DFT results

Hf₆GaAs₂ [P6̄2m] by r²SCAN -> resistivity–mean free path product along the worst axis 86.4 ×10⁻¹⁶ Ω m²
Cs₄K₃BaCl₈ [R3̄m] by r2SCAN+rVV10 -> resistivity–mean free path product along the worst axis 59.5 ×10⁻¹⁶ Ω m²
ZrPd4Al3 [R-3m] by r²SCAN -> resistivity–mean free path product along the worst axis 11.1 ×10⁻¹⁶ Ω m²
Co₅Pt [Amm2] by r²SCAN -> resistivity–mean free path product along the worst axis 11.9 ×10⁻¹⁶ Ω m², transport spin polarization Pt 60 %